Task: estimate the r2SCAN result for BaCu₃S₃ (No. 223).
Answer: conventional cell volume 270.3 Å³ and number of atoms in the cell 14

Task: estimate the r2SCAN result for WCrTc₂ (No. 225).
Answer: unit cell volume 230.9 Å³ and number of atoms in the cell 16

Q: What does LDA give for double perovskite Cs₂AgInBr₆ (No. 225)?
A: The cell volume V (Z = 4) is 1237 Å³ and the volume per atom is 30.92 Å³.

Task: estimate the optB86b-vdW result for rhombohedral BiI3 (R-3).
Answer: conventional cell volume (hexagonal axes) 1024 Å³ and number of formula units Z 6

Q: What does r2SCAN give for Ta₂Nb₂Si₂C₃ (No. 194)?
A: The volume of the conventional unit cell (Z = 2) is 238.0 Å³.

Q: What does r²SCAN+D4 give for (PCl₄)(Cl₂)(Br₃) (No. 1)?
A: The unit cell volume (Z = 2) is 631.8 Å³.

Q: What does PBE give for GdAu₂In (No. 225)?
A: The unit cell volume (16 atoms) is 352.2 Å³.

Task: estimate the r2SCAN result for NiPd₃ (No. 65).
Answer: conventional cell volume (8 atoms) 113.2 Å³

Q: What does r²SCAN+rVV10 give for inverse spinel MgIn₂O₄ (No. 74)?
A: The unit cell volume (Z = 4) is 347.8 Å³.

Task: estimate the HSE06+D3 result for C₈Br₈O₂Te₂ (No. 2).
Answer: conventional cell volume (Z = 1) 506.7 Å³

Q: What does BEEF-vdW give for RhAl₂ (No. 63)?
A: The cell volume V is 172.6 Å³, the number of formula units Z is 4 and the volume per atom is 14.38 Å³.

Q: What does HSE06+D3(BJ) give for MgTl2Se4 (R-3m)?
A: The cell volume (hexagonal axes, 21 atoms) is 563.8 Å³.

Q: What does LDA give for GaAs?
A: The unit-cell volume (8 atoms) is 176.7 Å³.

Q: What does PBE+D3 give for AgH₄GaO₄ (No. 10)?
A: The unit cell volume is 94.16 Å³ and the number of formula units Z is 1.

Q: What does r2SCAN give for CaZrAsPO₈ (No. 8)?
A: The cell volume V is 328.1 Å³ and the number of atoms in the cell is 24.

Task: estimate the r2SCAN result for Gd5Pt3 (P63/mcm).
Answer: cell volume (Z = 2) 397.6 Å³